Ti3Ir2RhIn3 (P-62m)
functional: PBEsol+DMFT
electronic specific heat coefficient: 9.504 mJ/(mol K²)

titanium monotelluride (TiTe) (P-6m2)
functional: r²SCAN
entropy at 298.15 K: 64.10 J/(mol K)

WPt12Sn3 (P4/mmm)
functional: r²SCAN
distance to the convex hull: 50 meV atom⁻¹
atomization energy per atom: 5.69 eV per atom
density of states at the Fermi level: 0.39 per eV per atom
γ_bare: 14.9 mJ/(mol K²)
mass per unit volume: 18.57 g cm⁻³

amorphous Ta89Al6Zr5 oxide
functional: r2SCAN+rVV10
remark: a learned potential made the glass
vibrational entropy (300 K): 2.38 k_B per atom
zero-point energy (ZPE): 72.9 meV atom⁻¹

MnAlSi (P4/nmm)
functional: r²SCAN
distance to the convex hull: 40 meV atom⁻¹
atomization energy per atom: 4.11 eV per atom
density of states at the Fermi level: 0.30 per eV per atom
γ_bare: 2.10 mJ/(mol K²)
mass per unit volume: 4.37 g cm⁻³

Y2Rh2Al (C2/c)
functional: r²SCAN
distance to the convex hull: 11 meV atom⁻¹
atomization energy per atom: 5.47 eV per atom
density of states at the Fermi level: 0.50 per eV per atom
γ_bare: 5.90 mJ/(mol K²)
mass per unit volume: 6.76 g cm⁻³

La5PdTe2 (Pbam)
functional: r2SCAN+rVV10
distance to the convex hull: 56 meV atom⁻¹
atomization energy per atom: 4.91 eV per atom
density of states at the Fermi level: 1.20 per eV per atom
γ_bare: 22.64 mJ/(mol K²)
mass per unit volume: 7.05 g cm⁻³
E_form (SOC): -1.078 eV per atom

NiCu8 (I4/mmm)
functional: r²SCAN
distance to the convex hull: 7 meV atom⁻¹
atomization energy per atom: 3.97 eV per atom
density of states at the Fermi level: 0.31 per eV per atom
γ_bare: 6.66 mJ/(mol K²)
mass per unit volume: 9.26 g cm⁻³

CrV3Se6 (R3)
functional: r²SCAN
distance to the convex hull: 53 meV atom⁻¹
atomization energy per atom: 4.18 eV per atom
density of states at the Fermi level: 0.69 per eV per atom
γ_bare: 16.2 mJ/(mol K²)
mass per unit volume: 5.60 g cm⁻³

In2Al2PSb3 (P-4m2)
functional: r²SCAN
lowest optical-branch frequency at the BZ center (negative for an imaginary mode): 49.12 1/cm
directionally averaged linear coefficient of thermal expansion (CTE) at 300 K: 5.176 ×10⁻⁶ K⁻¹
average Grüneisen parameter at 300 K: 0.664
heat capacity Cp at 300 K: 185.44 J/(mol K)
entropy at 298.15 K: 279.84 J/(mol K)

CuMnSbS4 (Imma)
functional: r²SCAN
lattice vibrational entropy at 50 K: 21.0 J/(mol K)
lattice vibrational entropy at 100 K: 70.0 J/(mol K)
lattice vibrational entropy at 200 K: 158.2 J/(mol K)
lattice vibrational entropy at 298 K: 220.5 J/(mol K)
lattice vibrational entropy at 600 K: 337.4 J/(mol K)
lattice vibrational entropy at 1000 K: 425.6 J/(mol K)

BaRhIrP2 (I-4m2)
functional: r²SCAN
distance to the convex hull: 5 meV atom⁻¹
atomization energy per atom: 5.32 eV per atom
density of states at the Fermi level: 0.49 per eV per atom
γ_bare: 5.80 mJ/(mol K²)
mass per unit volume: 8.25 g cm⁻³
E_form (SOC): -1.041 eV per atom

a-C0.74H0.19B0.07 (mass density 2.886 g cm⁻³)
functional: r2SCAN+rVV10
remark: a learned potential made the glass; the glass is under strong stress
vibrational entropy (300 K): 0.411 k_B per atom
zero-point energy (ZPE): 201 meV atom⁻¹

Sr2CaGeO (P4/mmm)
functional: r²SCAN
distance to the convex hull: 65 meV atom⁻¹
atomization energy per atom: 4.09 eV per atom
density of states at the Fermi level: 0.009 per eV per atom
γ_bare: 0.10 mJ/(mol K²)
mass per unit volume: 4.19 g cm⁻³

Ba2MnO3F (P4/nmm)
functional: r2SCAN+U
distance to the convex hull: 22 meV atom⁻¹
density of states at the Fermi level: 0.14 per eV per atom
γ_bare: 2.24 mJ/(mol K²)
mass per unit volume: 5.97 g cm⁻³

NaAmBO3 (C2/m)
functional: r²SCAN
distance to the convex hull: 34 meV atom⁻¹
atomization energy per atom: 5.59 eV per atom
density of states at the Fermi level: 0.06 per eV per atom
γ_bare: 0.90 mJ/(mol K²)
mass per unit volume: 7.34 g cm⁻³
E_form (SOC): -2.543 eV per atom

paralaurionite (lead hydroxychloride) (Pb(OH)Cl)
functional: r2SCAN+rVV10
isochoric heat capacity CV at T = 50 K: 30.4 J/(mol K)
isochoric heat capacity CV at T = 100 K: 50.0 J/(mol K)
isochoric heat capacity CV at T = 200 K: 68.8 J/(mol K)
isochoric heat capacity CV at T = 298 K: 77.6 J/(mol K)
isochoric heat capacity CV at T = 600 K: 87.2 J/(mol K)
isochoric heat capacity CV at T = 1000 K: 90.8 J/(mol K)

cubic dititanium carbide (Ti2C)
functional: r²SCAN
lowest optical-branch frequency at the BZ center (negative for an imaginary mode): 224.5 1/cm
directionally averaged linear coefficient of thermal expansion (CTE) at 300 K: 4.531 ×10⁻⁶ K⁻¹
average Grüneisen parameter at 300 K: 0.850
heat capacity Cp at 300 K: 57.45 J/(mol K)
entropy at 298.15 K: 51.18 J/(mol K)

Ga3AsSb2 (P3m1)
functional: PET-OMAD-S (machine-learned potential)
lowest optical-branch frequency at the BZ center (negative for an imaginary mode): 39.32 1/cm
directionally averaged linear coefficient of thermal expansion (CTE) at 300 K: 6.238 ×10⁻⁶ K⁻¹
linear thermal expansion coefficient perpendicular to the c axis at 300 K: 8.093 ×10⁻⁶ K⁻¹
linear thermal expansivity along c at 300 K: 2.528 ×10⁻⁶ K⁻¹
average Grüneisen parameter at 300 K: 0.664
heat capacity Cp at 300 K: 142.74 J/(mol K)

MnFe5 (P1)
functional: PBEsol+DMFT
electronic specific heat coefficient: 24.024 mJ/(mol K²)

Y2Pd2Bi (P4/mbm)
functional: r²SCAN
distance to the convex hull: 82 meV atom⁻¹
atomization energy per atom: 4.67 eV per atom
density of states at the Fermi level: 0.62 per eV per atom
γ_bare: 7.30 mJ/(mol K²)
mass per unit volume: 8.77 g cm⁻³
E_form (SOC): -0.901 eV per atom

ErP (Fm-3m)
functional: r²SCAN
distance to the convex hull: 0.0 meV atom⁻¹
density of states at the Fermi level: 0.08 per eV per atom
γ_bare: 0.38 mJ/(mol K²)
mass per unit volume: 7.48 g cm⁻³
measured: density 7.472 g/cm³ (X-ray)

Pb3RuO7 (Cmmm)
functional: r²SCAN
distance to the convex hull: 21 meV atom⁻¹
atomization energy per atom: 4.25 eV per atom
density of states at the Fermi level: 0.17 per eV per atom
γ_bare: 4.5 mJ/(mol K²)
mass per unit volume: 9.05 g cm⁻³
E_form (SOC): -1.024 eV per atom

Zr4InC2As (P-6m2)
functional: r²SCAN
distance to the convex hull: 48 meV atom⁻¹
atomization energy per atom: 6.38 eV per atom
density of states at the Fermi level: 0.41 per eV per atom
γ_bare: 7.68 mJ/(mol K²)
mass per unit volume: 6.87 g cm⁻³